Q: What does r2SCAN meta-GGA give for Ho2ScOs7B2 (R3m)?
A: The unit cell volume (hexagonal axes, Z = 3) is 549.4 Å³ and the volume per atom is 15.26 Å³.

Q: What does DFT-LDA give for In2SeS (P3m1)?
A: The unit-cell volume is 211.0 Å³ and the number of atoms in the cell is 8.

Q: What does r2SCAN meta-GGA give for Zr₆N₅ (P4/mmm)?
A: The volume of the unit cell (22 atoms) is 289.5 Å³.

Task: estimate the SevenNet-0 (machine-learned potential) result for L12 MnPt₃.
Answer: volume of the conventional unit cell (Z = 1) 60.89 Å³ and volume per atom 15.22 Å³

Task: estimate the revPBE+D3 result for B2 RhAl (Pm3̄m).
Answer: conventional cell volume 25.70 Å³ and number of atoms in the cell 2

Task: estimate the DFT (PBEsol) result for PtN₂ (Pa3̄).
Answer: unit cell volume (Z = 4) 110.4 Å³ and volume per atom 9.197 Å³

Q: What does HISS give for Hf₃TaSiGe (Aem2)?
A: The volume of the conventional unit cell (24 atoms) is 432.9 Å³ and the volume per atom is 18.04 Å³.

Task: estimate the r2SCAN meta-GGA result for Li₂PtP₂ (P2₁/c).
Answer: unit cell volume 150.3 Å³ and number of atoms in the cell 10

Q: What does CAM-B3LYP give for RbSrH₂F (P4/mmm)?
A: The conventional cell volume (5 atoms) is 109.7 Å³.

Task: estimate the r2SCAN meta-GGA result for KGaAsH (P3m1).
Answer: cell volume (4 atoms) 84.76 Å³

Q: What does r2SCAN meta-GGA give for Li3NbO4 (Pmn21)?
A: The unit-cell volume is 178.4 Å³, the number of atoms in the cell is 16 and the volume per atom is 11.15 Å³.

Q: What does PBE+SOC give for BaFCl (P4/nmm)?
A: The unit cell volume is 145.5 Å³ and the number of formula units Z is 2.

Q: What does DFT (PBEsol) give for Na₃In₃Ga₂N₆ (P6̄)?
A: The cell volume (Z = 1) is 202.2 Å³.

Q: What does r2SCAN+rVV10 give for RbNa5As2 (P3m1)?
A: The conventional cell volume is 224.3 Å³ and the number of formula units Z is 1.

Task: estimate the r2SCAN meta-GGA result for Zr₃Os₂Hg₂ (I4/mmm).
Answer: unit cell volume (14 atoms) 272.3 Å³

Q: What does r2SCAN meta-GGA give for ZnBe₂S₃ (Imm2)?
A: The volume of the conventional unit cell (12 atoms) is 191.9 Å³.

Task: estimate the r2SCAN meta-GGA result for Sc₈Si₃Te₄Se (R3̄m).
Answer: volume of the unit cell (hexagonal axes) 1106 Å³ and number of formula units Z 3

Q: What does DFT-LDA give for Al₄PAsSb₂ (Cm)?
A: The cell volume is 393.8 Å³ and the number of formula units Z is 2.

Q: What does DFT (PBEsol) give for Al₃P₂As (P3m1)?
A: The unit cell volume is 127.5 Å³ and the number of formula units Z is 1.

Q: What does DFT (PBE) give for hexagonal Ag₂O?
A: The conventional cell volume is 44.20 Å³, the number of formula units Z is 1 and the volume per atom is 14.73 Å³.

Task: estimate the r2SCAN meta-GGA result for MoFe7As16 (P2/m).
Answer: conventional cell volume 380.6 Å³ and number of atoms in the cell 24

Q: What does r2SCAN meta-GGA give for CaAg₃Zn₈ (P3m1)?
A: The unit cell volume (Z = 1) is 193.0 Å³ and the volume per atom is 16.08 Å³.

Q: What does PET-OMat-S (machine-learned potential) give for TlCl (Cmcm)?
A: The unit cell volume (8 atoms) is 267.5 Å³.

Task: estimate the DFT (PBEsol) result for Cs2YScS4 (P-3m1).
Answer: cell volume V (8 atoms) 211.2 Å³

Q: What does r2SCAN+D3(BJ) give for InGaSe₂ (P3m1)?
A: The unit cell volume is 431.8 Å³ and the number of atoms in the cell is 16.

Task: estimate the HSE06 hybrid DFT result for Zn₂STe (P4̄m2).
Answer: unit-cell volume 97.00 Å³ and number of formula units Z 1

Q: What does MACE-MPA-0 (machine-learned potential) give for Zr₂FeAl₃ (P6₃/mmc) (remark: not the ground state)?
A: The unit cell volume (12 atoms) is 198.5 Å³ and the volume per atom is 16.54 Å³.

Task: estimate the PBE0 result for CaLaBiO₂F₄ (P3m1).
Answer: unit cell volume 135.6 Å³ and number of atoms in the cell 9

Q: What does WC give for SrGa₃Al (I4mm)?
A: The conventional cell volume (Z = 2) is 211.4 Å³.

Q: What does HSE06 hybrid DFT give for Ag₁₆InGa₇B₈Se₃₂ (I4̄)?
A: The conventional cell volume is 2849 Å³ and the number of formula units Z is 2.

Task: estimate the DFT (PBEsol) result for Mg3Zn2CdO6 (P31m).
Answer: volume of the conventional unit cell 149.7 Å³ and number of formula units Z 1

Q: What does r2SCAN meta-GGA give for LiScS₂ (P3m1)?
A: The conventional cell volume (4 atoms) is 78.20 Å³.